Calculated properties

Crystal	Symmetry	Method	Mean atomic volume [Å3/atom]
trigonal Sn2SSeTe2	P3m1	HSE06+D3(BJ)	26.1